Task: estimate the LDA result for HfN2OTi2 (space group No. 107).
Answer: volume of the unit cell 119.6 Å³ and number of formula units Z 2

Task: estimate the HSE06 result for As2Zn3 (space group No. 137).
Answer: volume of the unit cell (Z = 4) 411.0 Å³ and volume per atom 20.55 Å³